First-principles data

| formula | symmetry | case | theory | mean velocity of electrons over their first 50 nm at 100 kV/cm [10⁷ cm/s] | electron mobility along the field by Monte Carlo [cm²/(V s)] |
|---|---|---|---|---|---|
| AgCd2InS4 | Pmn21 | bands: hse06, direction: fastest, kelvin: 300, field: 100, length: 50 | ensemble Monte Carlo (on r²SCAN's valleys corrected by HSE06) | 2.75 | 650 |